Simulation summary

rubidium potassium technetium fluoride (RbKTcF6) (P-31c) / r2SCAN / average QTAIM atomic volume of Rb 26.4 Å^3 / average QTAIM atomic volume of K 20.8 Å^3 / average QTAIM atomic volume of Tc 10.5 Å^3 / average QTAIM atomic volume of F 16.2 Å^3
EuHg2 (P6/mmm) / r2SCAN / average QTAIM atomic volume of Eu 21.4 Å^3 / average QTAIM atomic volume of Hg 29.3 Å^3
scandium gallium nitride (Sc3GaN) (Pm-3m) / r2SCAN / average QTAIM atomic volume of Sc 11.7 Å^3 / average QTAIM atomic volume of Ga 34.1 Å^3 / average QTAIM atomic volume of N 14.2 Å^3
La-Mg-Ni-Sn compound LaMgNiSn2 (P4/nmm) / r2SCAN / average QTAIM atomic volume of La 24.1 Å^3 / average QTAIM atomic volume of Mg 8.0 Å^3 / average QTAIM atomic volume of Ni 16.8 Å^3 / average QTAIM atomic volume of Sn 33.5 Å^3
Na3USb3Se8 (R-3m) / r2SCAN+rVV10 / average QTAIM atomic volume of Na 9.7 Å^3 / average QTAIM atomic volume of U 20.8 Å^3 / average QTAIM atomic volume of Sb 22.0 Å^3 / average QTAIM atomic volume of Se 36.2 Å^3
rubidium sodium cobalt oxide (RbNa7Co2O6) (C2/m) / r2SCAN+U / average QTAIM atomic volume of Rb 27.1 Å^3 / average QTAIM atomic volume of Na 9.3 Å^3 / average QTAIM atomic volume of Co 17.7 Å^3 / average QTAIM atomic volume of O 20.2 Å^3
Ba3Pd2In9 (Immm) / r2SCAN / average QTAIM atomic volume of Ba 28.0 Å^3 / average QTAIM atomic volume of Pd 25.1 Å^3 / average QTAIM atomic volume of In 28.0 Å^3
Ti-Ta-Ir compound TiTa3Ir4 (P4/mmm) / r2SCAN / average QTAIM atomic volume of Ti 8.5 Å^3 / average QTAIM atomic volume of Ta 13.0 Å^3 / average QTAIM atomic volume of Ir 19.3 Å^3
magnesium tin chloride (Mg2SnCl6) (P-31m) / r2SCAN+rVV10 / average QTAIM atomic volume of Mg 5.5 Å^3 / average QTAIM atomic volume of Sn 22.4 Å^3 / average QTAIM atomic volume of Cl 30.8 Å^3
Zr-Rh-In compound Zr3Rh2In3 (P-62m) / r2SCAN / average QTAIM atomic volume of Zr 14.8 Å^3 / average QTAIM atomic volume of Rh 22.3 Å^3 / average QTAIM atomic volume of In 23.7 Å^3
C20H34N6NiO4 (P-1) / r2SCAN+rVV10 / average QTAIM atomic volume of N 10.2 Å^3 / average QTAIM atomic volume of H 6.1 Å^3 / average QTAIM atomic volume of Ni 8.9 Å^3 / average QTAIM atomic volume of C 8.4 Å^3 / average QTAIM atomic volume of O 16.0 Å^3
gadolinium gallium borate (R32) / r2SCAN / average QTAIM atomic volume of Gd 14.4 Å^3 / average QTAIM atomic volume of Ga 6.9 Å^3 / average QTAIM atomic volume of B 1.4 Å^3 / average QTAIM atomic volume of O 12.7 Å^3
sodium silver fluoride (NaAg2F4) (I41/amd) / r2SCAN / average QTAIM atomic volume of Na 8.8 Å^3 / average QTAIM atomic volume of Ag 16.6 Å^3 / average QTAIM atomic volume of F 14.9 Å^3
lanthanum nickel palladium arsenide (La2NiPd3As4) (P-4m2) / r2SCAN / average QTAIM atomic volume of La 21.6 Å^3 / average QTAIM atomic volume of Ni 14.5 Å^3 / average QTAIM atomic volume of Pd 18.6 Å^3 / average QTAIM atomic volume of As 19.6 Å^3
Y-Ni-Sn compound Y3Ni2Sn4 (C2/m) / r2SCAN / average QTAIM atomic volume of Y 17.0 Å^3 / average QTAIM atomic volume of Ni 16.2 Å^3 / average QTAIM atomic volume of Sn 30.0 Å^3
C9H13EuN4O9 (P-1) / r2SCAN+rVV10 / average QTAIM atomic volume of Eu 14.9 Å^3 / average QTAIM atomic volume of C 8.2 Å^3 / average QTAIM atomic volume of O 15.9 Å^3 / average QTAIM atomic volume of N 12.6 Å^3 / average QTAIM atomic volume of H 2.7 Å^3
ScZn11Al (C2/m) / r2SCAN / average QTAIM atomic volume of Sc 12.8 Å^3 / average QTAIM atomic volume of Zn 15.5 Å^3 / average QTAIM atomic volume of Al 10.4 Å^3
MnSiTe3 (R-3) / r2SCAN+rVV10 / average QTAIM atomic volume of Mn 13.6 Å^3 / average QTAIM atomic volume of Si 16.1 Å^3 / average QTAIM atomic volume of Te 36.9 Å^3
Ir3Ge2P2 (P21/c) / r2SCAN / average QTAIM atomic volume of Ir 18.4 Å^3 / average QTAIM atomic volume of Ge 15.2 Å^3 / average QTAIM atomic volume of P 15.2 Å^3
Mn-Rh-Ir compound MnRh2Ir (P4/mmm) / r2SCAN / average QTAIM atomic volume of Mn 9.4 Å^3 / average QTAIM atomic volume of Rh 14.4 Å^3 / average QTAIM atomic volume of Ir 16.7 Å^3
La-Ir-Ga compound La2IrGa12 (P4/nbm) / r2SCAN / average QTAIM atomic volume of La 22.9 Å^3 / average QTAIM atomic volume of Ir 23.0 Å^3 / average QTAIM atomic volume of Ga 18.7 Å^3
Hf-Zr-Ga compound Hf2ZrGa2 (P4/mbm) / r2SCAN / average QTAIM atomic volume of Hf 17.4 Å^3 / average QTAIM atomic volume of Zr 18.3 Å^3 / average QTAIM atomic volume of Ga 21.9 Å^3
silver titanium sulfide (AgTi4S8) (C2/m) / r2SCAN / average QTAIM atomic volume of Ag 17.9 Å^3 / average QTAIM atomic volume of Ti 8.8 Å^3 / average QTAIM atomic volume of S 25.8 Å^3
Pt9Cu2Zn (P4/mmm) / r2SCAN / average QTAIM atomic volume of Pt 16.1 Å^3 / average QTAIM atomic volume of Cu 9.9 Å^3 / average QTAIM atomic volume of Zn 9.6 Å^3